First-principles data

GaRhTh (P-62m), Mn in dilute solid solution; r²SCAN (remark: it replaces Rh); enthalpy of dissolution per solute atom at saturation: 0.22 eV; solute misfit volume: 1.3 Å³ per solute atom; impurity magnetic moment: 3.4 μB
hexagonal SnMn3 (P6_3/mmc), S in dilute solid solution; r²SCAN (remark: it replaces Mn); enthalpy of dissolution per solute atom at saturation: 1.73 eV; solute misfit volume: 6.7 Å³ per solute atom
Nb5N6 (P6_3/mcm), Al in dilute solid solution; r²SCAN (remark: it replaces Nb); enthalpy of dissolution per solute atom at saturation: 0.25 eV; solute misfit volume: -4.2 Å³ per solute atom
molybdenum mononitride (MoN) (P6_3/mmc), Ir in dilute solid solution; r²SCAN (remark: it replaces Mo); enthalpy of dissolution per solute atom at saturation: 4.02 eV; solute misfit volume: 1.2 Å³ per solute atom
La10Si8O3 (P6/mmm), Y in dilute solid solution; r²SCAN (remark: it replaces La); enthalpy of dissolution per solute atom at saturation: -0.18 eV; solute misfit volume: -10.3 Å³ per solute atom
hP12-tungsten diboride, dilute O_B center; r²SCAN; enthalpy of dissolution per solute atom at saturation: 4.67 eV; solute misfit volume: 5.6 Å³ per solute atom
Ta4C3N (Pm-3m), Ag in dilute solid solution; r²SCAN (remark: it replaces Ta); enthalpy of dissolution per solute atom at saturation: 2.94 eV; solute misfit volume: 3.7 Å³ per solute atom
AlNi2Er2 (Immm), V in dilute solid solution; r²SCAN (remark: it replaces Al; 4f moments left out); enthalpy of dissolution per solute atom at saturation: 0.69 eV; solute misfit volume: 1.6 Å³ per solute atom; impurity magnetic moment: 2.1 μB
platinum ditelluride (PtTe2) (P-3m1), Sn in dilute solid solution; r2SCAN+rVV10 (remark: it replaces Te); enthalpy of dissolution per solute atom at saturation: 0.27 eV; solute misfit volume: -1.3 Å³ per solute atom
niobium monosulfide (NbS) (P-6m2), Se in dilute solid solution; r²SCAN (remark: it replaces S); enthalpy of dissolution per solute atom at saturation: 0.49 eV; solute misfit volume: 4.5 Å³ per solute atom
Sn2Ti6O (P-3m1), Al in dilute solid solution; r²SCAN (remark: it replaces Sn); enthalpy of dissolution per solute atom at saturation: 0.04 eV; solute misfit volume: -4.3 Å³ per solute atom
Ti4C3N (Pm-3m), dilute Zr_Ti center; r²SCAN; enthalpy of dissolution per solute atom at saturation: 0.58 eV; solute misfit volume: 6.2 Å³ per solute atom